- Sn3Pb3Si2 in P3m1, +1% biaxial strain in the (0001) plane: DFT-HSE06 calculated band gap E_g 0.0 eV
- PuLiO2 in #14: r²SCAN+U energy above the ground-state hull 33 meV/atom, D_calc 8.14 g/cm3